DFT results

ScTi4N5 (C2/m), double counting: following, bands: r2scan, kelvin: 600, wavelength: 5000 / r²SCAN+DMFT at 600 K with no U on the anions / band gap in the paramagnetic state (DMFT optics): 0.0 eV / reflectivity at 5000 nm (DMFT): 94 % / optical absorption coefficient α at λ = 5000 nm (DMFT): 54.4 per μm / optical spectral weight ratio SW_DMFT/SW_band (0.5 eV cutoff): 96 % / solar absorptance αs of a planar surface (DMFT): 33.5 % / DMFT luminous transmittance of a 10 nm thick metallic film: 73 %